Calculated properties

1. NiY5Se4 (100) surface in I4/m, d_slab = 8.9 Å: PBEsol+DMFT electronic heat capacity coefficient γ 25.49 mJ/(mol K²)
2. AcBr3 in P63/m: r2SCAN+rVV10 isochoric heat capacity (50 K) 52.4 J/(mol K), isochoric heat capacity (100 K) 82.8 J/(mol K), isochoric heat capacity (200 K) 95.2 J/(mol K), isochoric heat capacity (298 K) 97.6 J/(mol K), isochoric heat capacity (600 K) 99.2 J/(mol K), isochoric heat capacity (1000 K) 99.6 J/(mol K)
3. WY2O6 in P212121: r2SCAN meta-GGA isochoric heat capacity (50 K) 27.0 J/(mol K), isochoric heat capacity (100 K) 72.0 J/(mol K), isochoric heat capacity (200 K) 136.8 J/(mol K), isochoric heat capacity (298 K) 171.0 J/(mol K), isochoric heat capacity (600 K) 207.9 J/(mol K), isochoric heat capacity (1000 K) 217.8 J/(mol K)
4. CoScAsH in P4/nmm: r2SCAN meta-GGA energy above hull 84 meV/atom, cohesive energy 4.20 eV/atom, states at Fermi level 0.45 per eV per atom, unenhanced Sommerfeld coefficient 4.24 mJ/(mol K²), density 6.15 g/cm³
5. LiH3As2O7 in C2/m: r2SCAN meta-GGA isochoric heat capacity (50 K) 25 J/(mol K), isochoric heat capacity (100 K) 66 J/(mol K), isochoric heat capacity (200 K) 142 J/(mol K), isochoric heat capacity (298 K) 191 J/(mol K), isochoric heat capacity (600 K) 259 J/(mol K), isochoric heat capacity (1000 K) 287 J/(mol K)
6. RhScBa3O6 in R-3c: r2SCAN meta-GGA isochoric heat capacity (50 K) 47 J/(mol K), isochoric heat capacity (100 K) 110 J/(mol K), isochoric heat capacity (200 K) 191 J/(mol K), isochoric heat capacity (298 K) 229 J/(mol K), isochoric heat capacity (600 K) 261 J/(mol K), isochoric heat capacity (1000 K) 270 J/(mol K)
7. β-MoB (100) surface in Cmcm, d_slab = 4.7 Å: PBEsol+DMFT electronic heat capacity coefficient γ 4.602 mJ/(mol K²)
8. AuCuO2 (10-10) surface in P63/mmc, d_slab = 10.3 Å: PBEsol+DMFT electronic heat capacity coefficient γ 8.212 mJ/(mol K²)
9. Ge2WSe7 in P2: PET-MAD, harmonic, on a structure that the potential relaxed and DFT didn't ratio of the lowest phonon gap's upper edge to its lower (1 if there is no gap) by a learned potential 1.12, zero-point energy by a learned potential 29.7 meV per atom, vibrational entropy at 298 K by a learned potential 375 J/(mol K)
10. layered perovskite Sr2RuO4 in I4/mmm, (001) surface, 6.3 Å film: PBEsol+DMFT electronic heat capacity coefficient γ 19.327 mJ/(mol K²)
11. Ga2AuSc5 in I4/mcm: r2SCAN meta-GGA energy above hull 49 meV/atom, cohesive energy 4.28 eV/atom, states at Fermi level 0.82 per eV per atom, unenhanced Sommerfeld coefficient 15.36 mJ/(mol K²), density 5.58 g/cm³, formation energy with spin-orbit coupling -0.637 eV/atom
12. TiGe2 in P6222: r2SCAN meta-GGA isochoric heat capacity (50 K) 16.2 J/(mol K), isochoric heat capacity (100 K) 44.4 J/(mol K), isochoric heat capacity (200 K) 64.5 J/(mol K), isochoric heat capacity (298 K) 69.9 J/(mol K), isochoric heat capacity (600 K) 73.5 J/(mol K), isochoric heat capacity (1000 K) 74.4 J/(mol K)
13. TaNbW2 in Fm-3m: PET-OMAD-S (machine-learned potential) lowest optical phonon at the zone centre (negative if imaginary) 134.7 cm⁻¹, mean linear thermal expansion coefficient at 300 K 6.478 10⁻⁶/K, mean Grüneisen parameter at 300 K 1.824, heat capacity at constant pressure at 300 K 96.28 J/(mol K), entropy at 298.15 K 140.64 J/(mol K)
14. AlCrVC in P-6m2: r2SCAN meta-GGA energy above hull 61 meV/atom, cohesive energy 5.20 eV/atom, states at Fermi level 0.43 per eV per atom, unenhanced Sommerfeld coefficient 4.04 mJ/(mol K²), density 5.08 g/cm³
15. Pt2Ni6W in P-1: r2SCAN meta-GGA energy above hull 58 meV/atom, cohesive energy 5.32 eV/atom, states at Fermi level 1.05 per eV per atom, unenhanced Sommerfeld coefficient 22.41 mJ/(mol K²), density 14.05 g/cm³, formation energy with spin-orbit coupling -0.067 eV/atom
16. NbSiSe in P4/nmm: PBEsol+DMFT electronic heat capacity coefficient γ 3.297 mJ/(mol K²)
17. Sr4CuAu3 in Pmm2: r2SCAN meta-GGA energy above hull 16 meV/atom, cohesive energy 3.29 eV/atom, states at Fermi level 0.59 per eV per atom, unenhanced Sommerfeld coefficient 11.04 mJ/(mol K²), density 7.14 g/cm³, formation energy with spin-orbit coupling -0.629 eV/atom
18. ZnAg5Pd6 in P4/mmm: r2SCAN, harmonic, at constant volume harmonic heat capacity at 298 K by r2SCAN 288 J/(mol K)
19. ZrOs in R-3m: PET-OMAD-S (machine-learned potential) mean linear thermal expansion coefficient at 300 K 6.303 10⁻⁶/K, mean Grüneisen parameter at 300 K 1.698, heat capacity at constant pressure at 300 K 47.72 J/(mol K), entropy at 298.15 K 66.60 J/(mol K)
20. amorphous TiO2–Y2O3 (78 mol% TiO2, 22 mol% Y2O3): r2SCAN+rVV10 (remark: a learned potential made the glass) vibrational entropy at 300 K 2.19 k_B per atom, zero-point energy 70.7 meV/atom
21. ZrPbS3 in Pnma: r2SCAN meta-GGA isochoric heat capacity (50 K) 38.0 J/(mol K), isochoric heat capacity (100 K) 73.5 J/(mol K), isochoric heat capacity (200 K) 106.0 J/(mol K), isochoric heat capacity (298 K) 115.5 J/(mol K), isochoric heat capacity (600 K) 122.5 J/(mol K), isochoric heat capacity (1000 K) 124.0 J/(mol K)
22. Zr10VBi5 in I422: r2SCAN meta-GGA energy above hull 0.0 meV/atom, cohesive energy 4.96 eV/atom, states at Fermi level 0.60 per eV per atom, unenhanced Sommerfeld coefficient 22.6 mJ/(mol K²), density 9.06 g/cm³, formation energy with spin-orbit coupling -0.369 eV/atom
23. MoZrN2 in Pmmn: PBEsol+DMFT electronic heat capacity coefficient γ 6.952 mJ/(mol K²)
24. Al4Li5 in P-3m1: r2SCAN, harmonic, at constant volume harmonic heat capacity at 298 K by r2SCAN 192.6 J/(mol K)
25. Rh4Pd3LaO12 in Im-3: r2SCAN meta-GGA energy above hull 13 meV/atom, cohesive energy 4.79 eV/atom, states at Fermi level 0.50 per eV per atom, unenhanced Sommerfeld coefficient 23.6 mJ/(mol K²), density 8.13 g/cm³
26. FeLa2Ba in R3m: PBEsol+DMFT electronic heat capacity coefficient γ 14.840 mJ/(mol K²)
27. Cu2PtSc5 in I4/mcm: r2SCAN meta-GGA energy above hull 42 meV/atom, cohesive energy 4.70 eV/atom, states at Fermi level 1.05 per eV per atom, unenhanced Sommerfeld coefficient 19.84 mJ/(mol K²), density 5.85 g/cm³, formation energy with spin-orbit coupling -0.497 eV/atom
28. Mg5Rh2Zn5 in C2/m: r2SCAN meta-GGA energy above hull 111 meV/atom, cohesive energy 2.50 eV/atom, states at Fermi level 0.40 per eV per atom, unenhanced Sommerfeld coefficient 11.3 mJ/(mol K²), density 5.43 g/cm³
29. GaInMg3O6 in R3m: r2SCAN meta-GGA isochoric heat capacity (50 K) 20 J/(mol K), isochoric heat capacity (100 K) 66 J/(mol K), isochoric heat capacity (200 K) 154 J/(mol K), isochoric heat capacity (298 K) 205 J/(mol K), isochoric heat capacity (600 K) 253 J/(mol K), isochoric heat capacity (1000 K) 266 J/(mol K)
30. GaMg14Y in P-6m2: r2SCAN meta-GGA energy above hull 96 meV/atom, cohesive energy 1.94 eV/atom, states at Fermi level 0.47 per eV per atom, unenhanced Sommerfeld coefficient 17.9 mJ/(mol K²), density 2.26 g/cm³
31. Co6La12Si in Im-3: r2SCAN meta-GGA energy above hull 98 meV/atom, cohesive energy 4.27 eV/atom, states at Fermi level 0.66 per eV per atom, unenhanced Sommerfeld coefficient 29.6 mJ/(mol K²), density 6.57 g/cm³
32. MgAgAu4 in C2/m: r2SCAN meta-GGA energy above hull 35 meV/atom, cohesive energy 3.31 eV/atom, states at Fermi level 0.26 per eV per atom, unenhanced Sommerfeld coefficient 3.72 mJ/(mol K²), density 14.64 g/cm³, formation energy with spin-orbit coupling -0.265 eV/atom